Computed values

Li2CaNpF8 (C2, no. 5) | r2SCAN meta-GGA | magnetization M 0.00 Bohr magnetons per atom
CrF3 (R-3c) | optB88-vdW (remark: in its own antiferromagnetic order) | magnetization M 0.00 Bohr magnetons per atom
Cr2Mn3Al (P4/mmm, no. 123) | r2SCAN meta-GGA | magnetization M 0.81 Bohr magnetons per atom
ThPt2Al2 (P4/nmm, no. 129) | r2SCAN meta-GGA (remark: the magnetic order is undecided) | magnetization M 0.05 Bohr magnetons per atom
GdSnAl3 (I4mm) | HSE03 | magnetization M 1.46 Bohr magnetons per atom
NiTh(PO4)2 (P-3m1) | r²SCAN+U | magnetization M 0.00 Bohr magnetons per atom
V2AlN (P63/mmc) | r2SCAN meta-GGA | magnetization M 0.00 Bohr magnetons per atom
Sr2FeSbO6 (Fm-3m, no. 225) | r²SCAN+U | magnetization M 0.00 Bohr magnetons per atom
Ru6Cu2IrCo6 (Cm, no. 8), [001] axis strained uniaxially by +1.6% | HSE06 hybrid DFT (remark: not the ground state) | magnetization M 1.43 Bohr magnetons per atom
Cr4SiB4 (Immm, no. 71) | DFT (PBEsol) | magnetization M 0.00 Bohr magnetons per atom
perovskite NaSbO3 (Pnma) | HSE06 hybrid DFT | magnetization M 0.00 Bohr magnetons per atom
HfGe53 (F-43m, no. 216) | r²SCANh | magnetization M 0.00 Bohr magnetons per atom
Sr4TaV3O12 (Im-3m, no. 229) | r2SCAN meta-GGA (remark: the magnetic order is undecided) | magnetization M 0.00 Bohr magnetons per atom
Ni3Sb (Cmcm, no. 63) | r2SCAN meta-GGA | magnetization M 0.04 Bohr magnetons per atom
SrHg3 (P63/mmc, no. 194) | r2SCAN meta-GGA | magnetization M 0.00 Bohr magnetons per atom
K2NiCoH6 (P-3m1) | HSE06 hybrid DFT | magnetization M 0.10 Bohr magnetons per atom
C30H16N9 (P-1), at 2 GPa | DFT-LDA | magnetization M 0.00 Bohr magnetons per atom
Ir2CoPtSi2 (P3m1, no. 156) | rev-vdW-DF2 | magnetization M 0.15 Bohr magnetons per atom
Hf3CS3 (P21/m, no. 11) | r²SCAN+rVV10 | magnetization M 0.00 Bohr magnetons per atom
LaHf3As4 (P63/mmc, no. 194) | r²SCAN+rVV10 (remark: the magnetic order is undecided) | magnetization M 0.05 Bohr magnetons per atom
Au2S (Pn-3m) | rev-vdW-DF2 | magnetization M 0.00 Bohr magnetons per atom
Y2AlSi (P21/m, no. 11) | r2SCAN meta-GGA | magnetization M 0.00 Bohr magnetons per atom
Fe7Al (I4/mmm, no. 139) | r2SCAN meta-GGA | magnetization M 2.20 Bohr magnetons per atom
O'3-sodium nickel oxide (C2/m, no. 12) | HSE06+D3 (remark: in its own antiferromagnetic order) | magnetization M 0.00 Bohr magnetons per atom
Cs6Cu2Si2PoTe7 (P21, no. 4) | HSE06 hybrid DFT | magnetization M 0.00 Bohr magnetons per atom
WIrCoCu (F-43m), at 6 GPa | DFT (PBEsol) | magnetization M 0.26 Bohr magnetons per atom
Mg4CuAg3Sb4 (I-4c2, no. 120) | r²SCAN+rVV10 | magnetization M 0.00 Bohr magnetons per atom
Y4Co2InGe4 (C2/m, no. 12) | r2SCAN meta-GGA | magnetization M 0.00 Bohr magnetons per atom
Mn2Mo3Pt2Ni3 (P4/mmm, no. 123), under biaxial strain of +2% in the (110) plane | vdW-DF-cx | magnetization M 0.74 Bohr magnetons per atom
LiNbO3 (Pnma) | HSE06 hybrid DFT | magnetization M 0.00 Bohr magnetons per atom
Ta2MoB6 (P6/mmm, no. 191) | r2SCAN meta-GGA | magnetization M 0.00 Bohr magnetons per atom
Pb3CdS4 (Pm-3m) | r²SCAN+rVV10 | magnetization M 0.00 Bohr magnetons per atom